NpCs₂I₅Br [I4mm, tetragonal]
functional: r2SCAN+rVV10
valence-band hole effective mass within the ab plane: 4.5 m0
hole effective mass along the c axis: 6.2 m0

SrSiN₂ [Cmce, orthorhombic]
functional: r²SCAN
hole effective mass along the c axis: 0.67 m0
a-axis hole effective mass: 0.68 m0
mh* (∥ b): 7.3 m0